Computed values

According to DFT (PBEsol), In2AsSb (Pmn21) has a cell volume V of 248.1 Å³ and a number of formula units Z of 2.